Simulation summary

Within BEEF-vdW, orthorhombic Zr2Co3NiSi4 (C222) is found to have a density of states within about 0.2 eV of the Fermi level of 0.580 states/eV per atom, a spin polarisation near the Fermi level of -3.02 % and a largest spin moment on one atom of 0.166 μB.